formula & space group & theory & result \\
\hline
scandium(III) fluoride & No. 191 & r2SCAN & average frequency weighted by the Sc partial VDOS 313 cm^-1; average frequency weighted by the F partial VDOS 270 cm^-1 \\
Hf2Mn & No. 227 & r2SCAN & average frequency weighted by the Hf partial VDOS 107 cm^-1; average frequency weighted by the Mn partial VDOS 187 cm^-1 \\
B3Ca4LiN6 & No. 229 & r2SCAN & average frequency weighted by the Li partial VDOS 347 cm^-1; average frequency weighted by the Ca partial VDOS 199 cm^-1; average frequency weighted by the B partial VDOS 781 cm^-1; average frequency weighted by the N partial VDOS 508 cm^-1 \\
tetragonal magnesium manganese(III) oxide & - & r²SCAN+U & average frequency weighted by the Mg partial VDOS 338 cm^-1; average frequency weighted by the Mn partial VDOS 280 cm^-1; average frequency weighted by the O partial VDOS 448 cm^-1 \\
Ba3NaO6Sb & No. 167 & r2SCAN & average frequency weighted by the Na partial VDOS 208 cm^-1; average frequency weighted by the Ba partial VDOS 108 cm^-1; average frequency weighted by the Sb partial VDOS 234 cm^-1; average frequency weighted by the O partial VDOS 364 cm^-1 \\
Ge3LaV & No. 194 & r2SCAN & average frequency weighted by the La partial VDOS 109 cm^-1; average frequency weighted by the V partial VDOS 216 cm^-1; average frequency weighted by the Ge partial VDOS 166 cm^-1 \\
CrNb2S6 & C2/m & r²SCAN+rVV10 & average frequency weighted by the Cr partial VDOS 221 cm^-1; average frequency weighted by the Nb partial VDOS 138 cm^-1; average frequency weighted by the S partial VDOS 270 cm^-1 \\
Ti3B2 & P4/mbm & r2SCAN & average frequency weighted by the Ti partial VDOS 244 cm^-1; average frequency weighted by the B partial VDOS 499 cm^-1 \\
AgCaO4V & No. 62 & r2SCAN & average frequency weighted by the Ag partial VDOS 76 cm^-1; average frequency weighted by the Ca partial VDOS 210 cm^-1; average frequency weighted by the V partial VDOS 407 cm^-1; average frequency weighted by the O partial VDOS 408 cm^-1 \\
CaMnO4Sn & No. 74 & r²SCAN+U & average frequency weighted by the Ca partial VDOS 239 cm^-1; average frequency weighted by the Mn partial VDOS 184 cm^-1; average frequency weighted by the Sn partial VDOS 204 cm^-1; average frequency weighted by the O partial VDOS 410 cm^-1 \\
Ag2GeHgSe3Te & No. 8 & r²SCAN+rVV10 & average frequency weighted by the Ag partial VDOS 75 cm^-1; average frequency weighted by the Hg partial VDOS 53 cm^-1; average frequency weighted by the Ge partial VDOS 187 cm^-1; average frequency weighted by the Te partial VDOS 109 cm^-1; average frequency weighted by the Se partial VDOS 145 cm^-1 \\
BaBi2OSr3 & No. 107 & r²SCAN+rVV10 & average frequency weighted by the Ba partial VDOS 78 cm^-1; average frequency weighted by the Sr partial VDOS 113 cm^-1; average frequency weighted by the Bi partial VDOS 69 cm^-1; average frequency weighted by the O partial VDOS 278 cm^-1 \\
Co3CuS8Sn2 & No. 44 & r2SCAN & average frequency weighted by the Cu partial VDOS 122 cm^-1; average frequency weighted by the Co partial VDOS 206 cm^-1; average frequency weighted by the Sn partial VDOS 145 cm^-1; average frequency weighted by the S partial VDOS 278 cm^-1 \\
FMoO4Sc & No. 12 & r2SCAN & average frequency weighted by the Sc partial VDOS 280 cm^-1; average frequency weighted by the Mo partial VDOS 303 cm^-1; average frequency weighted by the O partial VDOS 426 cm^-1; average frequency weighted by the F partial VDOS 292 cm^-1 \\
K6Na2MnW6O24·12H2O & R-3m & r²SCAN+U & average frequency weighted by the K partial VDOS 120 cm^-1; average frequency weighted by the Na partial VDOS 195 cm^-1; average frequency weighted by the Mn partial VDOS 327 cm^-1; average frequency weighted by the W partial VDOS 182 cm^-1; average frequency weighted by the O partial VDOS 424 cm^-1; average frequency weighted by the H partial VDOS 1686 cm^-1 \\
BiCaNSr2 & No. 123 & r²SCAN+rVV10 & average frequency weighted by the Sr partial VDOS 118 cm^-1; average frequency weighted by the Ca partial VDOS 160 cm^-1; average frequency weighted by the Bi partial VDOS 67 cm^-1; average frequency weighted by the N partial VDOS 338 cm^-1 \\